Crystal & Symmetry & Case & Functional & Remark & Result & measured \\
\hline
Pb$_{2}$BiIrO$_{8}$ & Cmmm & - & r2SCAN & - & Ir–O nearest-neighbor distance 1.95 angstrom; Bi–O nearest-neighbor distance 2.18 angstrom; Pb–O nearest-neighbor distance 2.18 angstrom & - \\
ordered Bi$_{2}$Se$_{1.5}$S$_{1.5}$ & Pmc2$_{1}$ & - & r2SCAN with spin–orbit coupling & The undoped crystal's own electrons and holes change the coefficient by 10 μV/K or more up to 10¹⁹ per cm³ at 900 K, and the second set's often at heavier doping and lower temperature too. Those values hang on the gap, and on giving electrons and holes the same relaxation time. r2SCAN usually makes a gap too narrow. HSE06 gives these bands a gap of 1.11 eV & Seebeck coefficient at zero doping and T = 600 K -277 μV K⁻¹; Seebeck coefficient at zero doping and T = 900 K -234 μV K⁻¹ & - \\
ZrMoFe$_{4}$ & F$\bar{4}$3m & - & r2SCAN & - & ε$_{2}$ at 0.5 eV excluding the intraband (Drude) term 35; ε$_{2}$ at 0.75 eV excluding the intraband (Drude) term 60; ε$_{2}$ at 1 eV excluding the intraband (Drude) term 69; ε$_{2}$ at 1.25 eV excluding the intraband (Drude) term 43; ε$_{2}$ at 1.5 eV excluding the intraband (Drude) term 34; ε$_{2}$ at 2 eV excluding the intraband (Drude) term 28 & - \\
Ti$_{3}$Ru$_{4}$Sb$_{2}$ & R3m & - & r2SCAN & - & theoretical density 8.96 g/cm3; ΔE vs. competing phases 5 meV per atom; cohesive energy per atom 5.61 eV/atom & - \\
α-Al$_{2}$O$_{3}$ & - & F-C pair (F$_{O}$–C$_{Al}$) & HSE06 & C_Al–F_O can rearrange into a lower defect & binding energy of the complex for E$_{F}$ at the VBM (energy cost of separating the pair) -0.07 eV; binding energy of the complex for E$_{F}$ at midgap (energy cost of separating the pair) 0.56 eV; binding energy of the complex for neutral defects (energy cost of separating the pair) 4.25 eV & - \\
AgZn$_{2}$GaO$_{4}$ & I$\bar{4}$2m & - & r2SCAN & - & elastic constant C$_{11}$ 173 GPa; elastic constant C$_{12}$ 136 GPa; elastic constant C$_{13}$ 123 GPa; elastic constant C$_{33}$ 137 GPa; elastic constant C$_{44}$ 33.6 GPa; elastic constant C$_{66}$ 53.2 GPa & - \\
Ta$_{20.6}$Bi$_{4.4}$La$_{3.8}$Zr$_{2.5}$O$_{68.8}$ glass & - & - & r2SCAN+rVV10 & a learned potential made the glass; this method failed its lab check; its conductivities tend to be low & diffuson thermal conductivity (Allen-Feldman) at 300 K 0.672 W/mK; α(300 K) 0.303 mm²/s & - \\
Zr$_{12}$AgZn$_{3}$ & P4/mmm & - & r2SCAN & - & intensity reflection coefficient at 450 nm 55 %; intensity reflection coefficient at 550 nm 63 %; intensity reflection coefficient at 633 nm 64 %; intensity reflection coefficient at 650 nm 63 % & - \\
wurtzite AlN & P63mc & Mg on Al's site next to Mg on Al's site & HSE06 & - & total spin moment for q = +1 3 μB; total spin moment for q = 0 2 μB; total spin moment for q = -1 1 μB; total spin moment for q = -2 0 μB & - \\
CdBeSe$_{2}$ & Pna2$_{1}$ & Al dopant on a Be site (Al$_{Be}$) & a hydrogen-like model (on r2SCAN's band mass) & a hydrogen-like estimate & HSE06 donor ionization energy 0.03 eV; HSE06-calculated depth ΔE of the deepest defect level from the closer of E$_{c}$ and E$_{v}$ 0.03 eV & - \\
rock-salt AgCl & Fm$\bar{3}$m & on the r2SCAN+rVV10 structure & r2SCAN & of the electrons alone, at long wavelengths & RI 2.14; birefringence 0.000 & refractive index 2.07 (printed as n_e) \\
4H-SiC & - & O-P pair (O$_{i}$–P$_{C}$) & HSE06 & P_C–O_i(+1) is lower with its parts further apart & binding energy of the complex for E$_{F}$ at the VBM (energy cost of separating the pair) -0.51 eV; binding energy of the complex for E$_{F}$ at midgap (energy cost of separating the pair) -0.14 eV & - \\
ordered Mg$_{0.8}$Zn$_{0.2}$O & Immm & at 2 GPa & PBEsol & - & calculated electronic band gap 3.28 eV & - \\
Y$_{4}$Hf$_{3}$O$_{12}$ & P$\bar{1}$ & Mg dopant on an Y site (Mg$_{Y}$), site 2i at 0.11 0.13 0.4 & r2SCAN with HSE06 band edges & - & number of singly occupied orbitals in the +1 charge state 0.00; number of singly occupied orbitals in the 0 charge state 1; number of singly occupied orbitals in the -1 charge state 0.00 & - \\
NiSnO3 & R-3 & - & r2SCAN+U & - & elastic constant C$_{15}$ -2.1 GPa & - \\
Dy$_{3}$HfN$_{4}$ & Cmmm & neutral N vacancy defect (Vac$_{N}$), N-rich & r2SCAN & - & ΔE$_{f}$ 4.38 eV & - \\
AgNiGaF$_{6}$ & P$\bar{3}$1c & - & r2SCAN+U & - & percentage change in lattice constant a for a volume change of 1% 0.09; % change in c per 1% change in cell volume 0.83 & - \\
Pb$_{3}$Zn$_{2}$STe$_{4}$ & R3m & at 3 GPa & r2SCAN & - & volume change -12.48 % & - \\
Nb$_{9}$W & P2$_{1}$/m & - & r2SCAN & - & niobium 4d density of states at the Fermi energy per eV per niobium atom 1.12; tungsten 5d density of states at the Fermi energy per eV per tungsten atom 0.77 & - \\
MgPtIn & Pnma & - & r2SCAN & - & theoretical density 9.59 g/cm3; ΔE vs. competing phases 38 meV per atom; cohesive energy per atom 3.92 eV/atom; N(E$_{F}$) 0.33 per eV per atom & - \\
Sr$_{2}$CrNbO$_{6}$ & C2/m & neutral O vacancy defect (Vac$_{O}$) (5-fold site), 30-atom cell, from the pure elements & PBEsol & not the ground state & ΔE$_{f}$ 5.50 eV & - \\
Ir$_{2}$P(110) [Fm$\bar{3}$m]/BP(110) [F$\bar{4}$3m] & - & - & r2SCAN+rVV10 with HSE06 band edges & this method failed a lab check: a barrier's change between two metals on one substrate & n-type SBH 0.96 eV; p-type SBH 0.99 eV & - \\
Ta$_{2}$FeRu$_{5}$B$_{2}$ & P4/mbm & - & r2SCAN with spin–orbit coupling & - & orbital moment μ$_{L}$ of Fe for spins parallel to the c axis 0.049 μB & - \\
ZrSSe & P3m1 & +1% biaxial strain in the (0001) plane & r2SCAN+D3(BJ) & - & calculated E$_{g}$^dir 1.532 eV & - \\